| Formula | Space group | Method | Remark | Result |
|---|---|---|---|---|
| Ir3Ge4 | C2/m | r2SCAN | - | elastic modulus c44 66.7 GPa; elastic modulus c55 69.3 GPa; elastic modulus c66 70.6 GPa; elastic modulus c15 -18.1 GPa; elastic modulus c25 -5.2 GPa; elastic modulus c35 26.8 GPa |
| Sr2YWO6 | P21/c | r2SCAN+U | - | elastic modulus c46 7.3 GPa |
| Ba2Ir2Sn2N | #12 | r2SCAN | - | elastic modulus c11 65.1 GPa; elastic modulus c12 38.2 GPa; elastic modulus c13 39.5 GPa; elastic modulus c22 107 GPa; elastic modulus c23 54.9 GPa; elastic modulus c33 96.2 GPa |
| cation-ordered orthorhombic zinc titanium nitride | - | r2SCAN | - | elastic modulus c11 264 GPa; elastic modulus c12 139 GPa; elastic modulus c13 127 GPa; elastic modulus c22 254 GPa; elastic modulus c23 132 GPa; elastic modulus c33 231 GPa |
| Sr5In2As6 | #55 | r2SCAN+rVV10 | - | elastic modulus c11 98.9 GPa; elastic modulus c12 19.9 GPa; elastic modulus c13 22.9 GPa; elastic modulus c22 87.4 GPa; elastic modulus c23 30.4 GPa; elastic modulus c33 98.9 GPa |
| NbNi2B2 | #36 | r2SCAN | - | elastic modulus c44 164 GPa; elastic modulus c55 195 GPa; elastic modulus c66 174 GPa |
| SrCa2SbO6 | #1 | r2SCAN | - | elastic modulus c44 49.4 GPa; elastic modulus c55 51.7 GPa; elastic modulus c66 48.1 GPa; elastic modulus c14 -4.4 GPa; elastic modulus c15 17.9 GPa; elastic modulus c16 1.1 GPa |
| Sr2Ag5Zn2 | P4/mmm | r2SCAN | elastically unstable | elastic modulus c11 68.6 GPa; elastic modulus c12 39.6 GPa; elastic modulus c13 50.4 GPa; elastic modulus c33 66.2 GPa; elastic modulus c44 -2.0 GPa; elastic modulus c66 15.9 GPa |
| SrAlSi2 | #164 | r2SCAN | - | elastic modulus c11 129 GPa; elastic modulus c12 43.0 GPa; elastic modulus c13 30.1 GPa; elastic modulus c33 85.4 GPa; elastic modulus c44 41.5 GPa; elastic modulus c14 14.2 GPa |
| Mg4Ir7As6 | #229 | r2SCAN | - | elastic modulus c11 272 GPa; elastic modulus c12 124 GPa; elastic modulus c44 69.6 GPa |
| Y2VMoSi2C | Cm | r2SCAN | - | elastic modulus c11 272 GPa; elastic modulus c12 113 GPa; elastic modulus c13 65.8 GPa; elastic modulus c22 196 GPa; elastic modulus c23 91.5 GPa; elastic modulus c33 248 GPa |
| In2Se5 | C2/m | r2SCAN+rVV10 | - | elastic modulus c11 31.4 GPa; elastic modulus c12 8.2 GPa; elastic modulus c13 10.6 GPa; elastic modulus c22 81.8 GPa; elastic modulus c23 15.8 GPa; elastic modulus c33 39.4 GPa |
| Ca2IrAl | #160 | r2SCAN+rVV10 | - | elastic modulus c11 84.5 GPa; elastic modulus c12 55.3 GPa; elastic modulus c13 18.4 GPa; elastic modulus c33 28.2 GPa; elastic modulus c44 8.5 GPa; elastic modulus c14 4.0 GPa |
| Ti3Ir2Ge3 | P-62m | r2SCAN | - | elastic modulus c11 277 GPa; elastic modulus c12 110 GPa; elastic modulus c13 97.3 GPa; elastic modulus c33 310 GPa; elastic modulus c44 82.2 GPa |
| ZrNi4Sb | F-43m | r2SCAN | - | elastic modulus c11 232 GPa; elastic modulus c12 151 GPa; elastic modulus c44 76.6 GPa |
| CuAuIn2S4 | #42 | r2SCAN | - | elastic modulus c11 133 GPa; elastic modulus c12 25.8 GPa; elastic modulus c13 46.2 GPa; elastic modulus c22 74.9 GPa; elastic modulus c23 39.3 GPa; elastic modulus c33 67.8 GPa |
| C10H22Cl6Ga2Se2 | #2 | r2SCAN+rVV10 | - | elastic modulus c11 14.5 GPa; elastic modulus c12 8.8 GPa; elastic modulus c13 7.4 GPa; elastic modulus c22 20.0 GPa; elastic modulus c23 6.4 GPa; elastic modulus c33 24.1 GPa |
| GdTa3O9 | #11 | r2SCAN | - | elastic modulus c44 62.5 GPa; elastic modulus c55 120 GPa; elastic modulus c66 78.6 GPa; elastic modulus c15 -0.6 GPa; elastic modulus c25 13.7 GPa; elastic modulus c35 -3.2 GPa |
| Ag3PO4 (trisilver phosphate) | #161 | r2SCAN | - | elastic modulus c11 105 GPa; elastic modulus c12 81.9 GPa; elastic modulus c13 71.4 GPa; elastic modulus c33 88.0 GPa; elastic modulus c44 15.4 GPa; elastic modulus c14 5.3 GPa |
| Rb2PrCl5 | #62 | r2SCAN+rVV10 | - | elastic modulus c44 18.8 GPa; elastic modulus c55 8.0 GPa; elastic modulus c66 15.5 GPa |
| Nb3CSb | Cmcm | r2SCAN | - | elastic modulus c11 247 GPa; elastic modulus c12 115 GPa; elastic modulus c13 134 GPa; elastic modulus c22 192 GPa; elastic modulus c23 164 GPa; elastic modulus c33 356 GPa |
| Rb2SbB3O8 | #14 | r2SCAN | - | elastic modulus c46 14.5 GPa |
| TaFe4In | #216 | r2SCAN | - | elastic modulus c11 267 GPa; elastic modulus c12 119 GPa; elastic modulus c44 107 GPa |
| AgFeP2O7 | P21/c | r2SCAN+U | - | elastic modulus c46 -5.9 GPa |